| formula | space group | functional | result |
|---|---|---|---|
| K6HfF12 | R-3, rhombohedral | DFT (r2SCAN) | saturation magnetization 0.064 T; DOS spin polarization at EF -100 % |
| Ba2Eu2BiSbO | I4mm, tetragonal | r2SCAN+rVV10 | saturation magnetization 0.73 T; DOS spin polarization at EF 68 % |
| La4SnSbN | Cmcm, orthorhombic | r2SCAN+rVV10 | saturation magnetization 0.074 T; DOS spin polarization at EF 16 % |
| Cs4USe4 | I-42m, tetragonal | r2SCAN+rVV10 | saturation magnetization 0.059 T |